| Formula | Symmetry | System | Method | Remark | Result |
|---|---|---|---|---|---|
| triclinic K3AlAs2 | P-1, no. 2 | substitutional carbon impurity at the arsenic site (C_As), site 2i at 0.37 0.28 0.65 | r2SCAN+rVV10 with HSE06 band edges | further charges may be stable | E(+2/0) - E_VBM 0.47 eV; E_CBM - E(+2/0) 0.69 eV |
| hexagonal lanthanum(III) oxide | - | gold at an interstitial site (Au_i) | HSE06 | further charges may be stable | E(+3/+1) - E_VBM 1.52 eV; E_CBM - E(+3/+1) 3.76 eV; E(+1/-1) - E_VBM 3.28 eV; E_CBM - E(+1/-1) 2.00 eV |
| cubic Mg3Si6P8 | P4332, no. 212 | substitutional oxygen impurity at the phosphorus site (O_P), site 24e at 0.11 0.14 0.38 | r2SCAN with HSE06 band edges | - | E(+1/-1) - E_VBM 1.86 eV; E_CBM - E(+1/-1) 0.83 eV |
| α-aluminium oxide | R-3c, no. 167 | carbon–carbon defect pair (C_O–C_O) | HSE06 | C_O–C_O(+4) may not be converged; the host may rearrange around C_O–C_O(+4); a level of C_O–C_O may be missing | E(+4/+2) - E_VBM 1.57 eV; E_CBM - E(+4/+2) 6.54 eV |
| rhombohedral Sc3In3ZrSe8 | R-3m, no. 166 | vacancy on the zirconium sublattice (V_Zr) | HSE06 | further charges may be stable | E(-3/-4) - E_VBM 0.06 eV; E_CBM - E(-3/-4) 0.24 eV |
| monoclinic Bi7Ta3O18 | C2/m, no. 12 | vacancy on the oxygen sublattice (V_O), site 8j at 0.19 0.2 0.92 | DD-RSH-CAM | further charges may be stable; The perfect crystal gains by a distortion that a defect or a carrier set off in another calculation, so it is probably unstable at 0 K, and these numbers are for the undistorted form | E(+2/0) - E_VBM 3.04 eV; E_CBM - E(+2/0) 1.15 eV |
| monoclinic Nb2P4O15 | P21, no. 4 | interstitial niobium (Nb_i) | HSE06 | - | E(+2/+1) - E_VBM 3.67 eV; E_CBM - E(+2/+1) 1.67 eV; E(+1/0) - E_VBM 4.08 eV; E_CBM - E(+1/0) 1.26 eV |
| monoclinic barium hexathiodiphosphate(IV) | P21/c, no. 14 | substitutional nitrogen impurity at the sulfur site (N_S), site 4e at 0.14 0.21 0.96 | r2SCAN+rVV10 with HSE06 band edges | - | E(+1/0) - E_VBM 0.85 eV; E_CBM - E(+1/0) 3.45 eV; E(0/-1) - E_VBM 1.32 eV; E_CBM - E(0/-1) 2.98 eV |